Computed values

At the r2SCAN level, GaGeTe (R-3m) shows an electronic dielectric constant of 10.28. At the r2SCAN+rVV10 level, the tetragonal molybdenum disilicide (110)/tetragonal barium peroxide (001) interface shows a minimum interfacial distance of 1.86 Å and an interface dipole of 1.16 eV. According to r2SCAN+rVV10, C$_{14}$H$_{8}$N$_{6}$Ni$_{2}$ (C2/c, #15) has an in-plane hole mass of 40 m_0, a m$_{h}$* (DOS) of 13 m_0, a 300 K effective density of valence-band states N$_{V}$ of 1.1e+21 per cm³, a splitting between the top valence band and the next same-spin band of 0.00 eV and an absolute energy difference between the majority- and minority-spin VBMs of 0.08 eV. At the HSE06 level, the (0 1 0) surface plane of BaSnS$_{2}$ (barium tin sulfide) (P2$_{1}$/c, #14) (top layer BaS, then Sn, from the bulk band edges) shows a valence band maximum below the vacuum level of 4.08 eV.